Computed values

tetragonal RbLaSiC4N8 (I-4) by r2SCAN => unit cell volume (Z = 2) 498.0 Å³
tetragonal manganese platinum nitride (Mn3PtN) (P4/mmm) by r2SCAN => unit cell volume 64.95 Å³, number of atoms in the cell 5
ZnAl2Se4 (I-4) by PBE => unit cell volume 347.6 Å³, number of formula units Z 2
rhombohedral yttrium scandium bismuth oxide (YScBi2O6) (R3) by PBEsol => volume of the unit cell (hexagonal axes, Z = 3) 437.4 Å³
cubic sodium arsenide (Na3As) (Pm-3m) by HSE06 => conventional cell volume 177.3 Å³, number of atoms in the cell 4
orthorhombic Sc2Pt5Au intermetallic (Pbam) by r2SCAN => conventional cell volume 256.6 Å³, number of atoms in the cell 16, volume per atom 16.04 Å³
orthorhombic NdV2Fe10 intermetallic (Immm) by PBE => conventional cell volume 341.9 Å³, number of atoms in the cell 26, volume per atom 13.15 Å³
tetragonal Ag8SrBa3Si4S16 (P-42m) by r2SCAN+rVV10 => conventional cell volume 715.2 Å³, number of atoms in the cell 32, volume per atom 22.35 Å³